Calculated properties

[DFT (r2SCAN)] Mg5Pd2 intermetallic in Ibam: bare conduction-electron plasma energy Ep = 6.29 eV, lowest of the three principal unscreened plasma energies = 5.70 eV, energy of the lowest-lying plasmon = 10.17 eV, localized surface plasmon resonance quality factor −ε1/ε2 at 633 nm = 2.4, absorptance averaged over the solar spectrum in the opaque limit = 17 %, visible light transmittance of a 10 nm film = 38 %
[DFT (r2SCAN)] La2Au2Zn3 intermetallic in C2/m: bare conduction-electron plasma energy Ep = 3.82 eV, lowest of the three principal unscreened plasma energies = 3.39 eV, energy of the lowest-lying plasmon = 11.97 eV, localized surface plasmon resonance quality factor −ε1/ε2 at 633 nm = 0.68, absorptance averaged over the solar spectrum in the opaque limit = 35 %, visible light transmittance of a 10 nm film = 32 %
[DFT (r2SCAN)] Heusler MgPd2Sb: bare conduction-electron plasma energy Ep = 5.83 eV, energy of the lowest-lying plasmon = 15.87 eV, absorptance averaged over the solar spectrum in the opaque limit = 43 %, visible light transmittance of a 10 nm film = 27 %, average interband dielectric loss factor ε″ over the 800–2500 nm band = 14
[DFT (r2SCAN)] columbium carbide in P6_3/mmc: bare conduction-electron plasma energy Ep = 3.91 eV, lowest of the three principal unscreened plasma energies = 3.66 eV, energy of the lowest-lying plasmon = 23.88 eV, localized surface plasmon resonance quality factor −ε1/ε2 at 633 nm = 0.15, absorptance averaged over the solar spectrum in the opaque limit = 41 %, visible light transmittance of a 10 nm film = 31 %
[r²SCAN+rVV10] La2Ni2I in P-6m2: bare conduction-electron plasma energy Ep = 2.47 eV, lowest of the three principal unscreened plasma energies = 1.45 eV, energy of the lowest-lying plasmon = 8.04 eV, absorptance averaged over the solar spectrum in the opaque limit = 52 %, visible light transmittance of a 10 nm film = 38 %, width of the energy range where the principal components of Re ε differ in sign = 0.00 eV
[DFT (r2SCAN)] FePdAu in I4mm: bare conduction-electron plasma energy Ep = 6.40 eV, lowest of the three principal unscreened plasma energies = 6.24 eV, localized surface plasmon resonance quality factor −ε1/ε2 at 633 nm = 0.44, absorptance averaged over the solar spectrum in the opaque limit = 32 %, visible light transmittance of a 10 nm film = 26 %, width of the energy range where the principal components of Re ε differ in sign = 0.00 eV
[DFT (r2SCAN)] Zr6PdBi2 intermetallic in P-62m: bare conduction-electron plasma energy Ep = 3.15 eV, lowest of the three principal unscreened plasma energies = 1.69 eV, energy of the lowest-lying plasmon = 15.97 eV, absorptance averaged over the solar spectrum in the opaque limit = 44 %, visible light transmittance of a 10 nm film = 25 %, width of the energy range where the principal components of Re ε differ in sign = 0.00 eV
[DFT (r2SCAN)] CuAgSb (copper silver antimonide) in I4/mmm: bare conduction-electron plasma energy Ep = 5.94 eV, lowest of the three principal unscreened plasma energies = 5.06 eV, energy of the lowest-lying plasmon = 13.74 eV, localized surface plasmon resonance quality factor −ε1/ε2 at 633 nm = 0.23, absorptance averaged over the solar spectrum in the opaque limit = 35 %, visible light transmittance of a 10 nm film = 27 %
[DFT (r2SCAN)] Zn12In intermetallic in I4/mmm: bare conduction-electron plasma energy Ep = 8.28 eV, lowest of the three principal unscreened plasma energies = 8.06 eV, energy of the lowest-lying plasmon = 11.64 eV, localized surface plasmon resonance quality factor −ε1/ε2 at 633 nm = 2.1, absorptance averaged over the solar spectrum in the opaque limit = 12 %, visible light transmittance of a 10 nm film = 13 %
[DFT (r2SCAN)] Mg2Co5B4 (magnesium cobalt boride) in Fmmm: bare conduction-electron plasma energy Ep = 2.74 eV, lowest of the three principal unscreened plasma energies = 1.79 eV, energy of the lowest-lying plasmon = 18.46 eV, absorptance averaged over the solar spectrum in the opaque limit = 48 %, visible light transmittance of a 10 nm film = 29 %, width of the energy range where the principal components of Re ε differ in sign = 0.00 eV
[DFT (r2SCAN)] BaPd4Ge (barium palladium germanide) in C2/m: bare conduction-electron plasma energy Ep = 2.99 eV, lowest of the three principal unscreened plasma energies = 2.49 eV, localized surface plasmon resonance quality factor −ε1/ε2 at 633 nm = 0.09, absorptance averaged over the solar spectrum in the opaque limit = 44 %, visible light transmittance of a 10 nm film = 31 %, width of the energy range where the principal components of Re ε differ in sign = 0.00 eV
[DFT (r2SCAN)] La7Ir5 intermetallic in C2/m: bare conduction-electron plasma energy Ep = 2.83 eV, lowest of the three principal unscreened plasma energies = 2.66 eV, energy of the lowest-lying plasmon = 11.37 eV, absorptance averaged over the solar spectrum in the opaque limit = 48 %, visible light transmittance of a 10 nm film = 23 %, width of the energy range where the principal components of Re ε differ in sign = 0.00 eV
[DFT (r2SCAN)] La6Ag5In intermetallic in Cmmm: bare conduction-electron plasma energy Ep = 3.23 eV, energy of the lowest-lying plasmon = 10.94 eV, localized surface plasmon resonance quality factor −ε1/ε2 at 633 nm = 0.32, absorptance averaged over the solar spectrum in the opaque limit = 41 %, visible light transmittance of a 10 nm film = 33 %, width of the energy range where the principal components of Re ε differ in sign = 0.00 eV
[DFT (r2SCAN)] rock-salt holmium monoselenide: bare conduction-electron plasma energy Ep = 6.72 eV, energy of the lowest-lying plasmon = 2.88 eV, spectral width of the transmission window above the plasmon = 0.00 eV, localized surface plasmon resonance quality factor −ε1/ε2 at 633 nm = 3.0, absorptance averaged over the solar spectrum in the opaque limit = 27 %, visible light transmittance of a 10 nm film = 77 %
[DFT (r2SCAN)] Mg2Ag9Zn intermetallic in P4/mmm: bare conduction-electron plasma energy Ep = 8.41 eV, lowest of the three principal unscreened plasma energies = 8.32 eV, energy of the lowest-lying plasmon = 7.32 eV, localized surface plasmon resonance quality factor −ε1/ε2 at 633 nm = 9.0, absorptance averaged over the solar spectrum in the opaque limit = 13 %, visible light transmittance of a 10 nm film = 59 %
[DFT (r2SCAN)] PdInGa3 intermetallic in P2_1/m: bare conduction-electron plasma energy Ep = 6.05 eV, lowest of the three principal unscreened plasma energies = 4.37 eV, energy of the lowest-lying plasmon = 13.69 eV, localized surface plasmon resonance quality factor −ε1/ε2 at 633 nm = 0.65, absorptance averaged over the solar spectrum in the opaque limit = 24 %, visible light transmittance of a 10 nm film = 12 %
[DFT (r2SCAN)] Ti2Au8Zn in C2/m: bare conduction-electron plasma energy Ep = 3.44 eV, lowest of the three principal unscreened plasma energies = 2.99 eV, energy of the lowest-lying plasmon = 11.27 eV, absorptance averaged over the solar spectrum in the opaque limit = 43 %, visible light transmittance of a 10 nm film = 21 %, width of the energy range where the principal components of Re ε differ in sign = 0.00 eV
[DFT (r2SCAN)] LiCu2O3 in Pmmn: bare conduction-electron plasma energy Ep = 3.63 eV, lowest of the three principal unscreened plasma energies = 1.06 eV, energy of the lowest-lying plasmon = 5.31 eV, absorptance averaged over the solar spectrum in the opaque limit = 59 %, visible light transmittance of a 10 nm film = 42 %, width of the energy range where the principal components of Re ε differ in sign = 0.49 eV
[DFT (r2SCAN)] Ir4CuB3 in Pmmm: bare conduction-electron plasma energy Ep = 5.30 eV, lowest of the three principal unscreened plasma energies = 2.64 eV, absorptance averaged over the solar spectrum in the opaque limit = 44 %, visible light transmittance of a 10 nm film = 27 %, width of the energy range where the principal components of Re ε differ in sign = 0.00 eV, average interband dielectric loss factor ε″ over the 800–2500 nm band = 24
[DFT (r2SCAN)] LaPdCuSb2 in P4/nmm: bare conduction-electron plasma energy Ep = 4.10 eV, lowest of the three principal unscreened plasma energies = 3.05 eV, energy of the lowest-lying plasmon = 13.79 eV, localized surface plasmon resonance quality factor −ε1/ε2 at 633 nm = 0.06, absorptance averaged over the solar spectrum in the opaque limit = 43 %, visible light transmittance of a 10 nm film = 26 %
[r²SCAN+rVV10] CaSb in P-62m: bare conduction-electron plasma energy Ep = 3.17 eV, lowest of the three principal unscreened plasma energies = 1.17 eV, energy of the lowest-lying plasmon = 12.37 eV, threshold photon energy ħω_ib for interband absorption = 0.35 eV, absorptance averaged over the solar spectrum in the opaque limit = 62 %
[DFT (r2SCAN)] Co3NiAl4 intermetallic in P4/mmm: bare conduction-electron plasma energy Ep = 4.13 eV, energy of the lowest-lying plasmon = 19.29 eV, localized surface plasmon resonance quality factor −ε1/ε2 at 633 nm = 0.00, absorptance averaged over the solar spectrum in the opaque limit = 46 %, visible light transmittance of a 10 nm film = 35 %, average interband dielectric loss factor ε″ over the 800–2500 nm band = 24
[DFT (r2SCAN)] CaCu2Ge2 (calcium copper germanide) in I4/mmm: bare conduction-electron plasma energy Ep = 5.99 eV, lowest of the three principal unscreened plasma energies = 5.47 eV, energy of the lowest-lying plasmon = 15.23 eV, absorptance averaged over the solar spectrum in the opaque limit = 43 %, visible light transmittance of a 10 nm film = 42 %, width of the energy range where the principal components of Re ε differ in sign = 0.00 eV
[DFT (r2SCAN)] NbPt3Zn2 intermetallic in P4/mmm: bare conduction-electron plasma energy Ep = 5.82 eV, energy of the lowest-lying plasmon = 19.20 eV, localized surface plasmon resonance quality factor −ε1/ε2 at 633 nm = 0.25, absorptance averaged over the solar spectrum in the opaque limit = 37 %, visible light transmittance of a 10 nm film = 21 %, width of the energy range where the principal components of Re ε differ in sign = 0.00 eV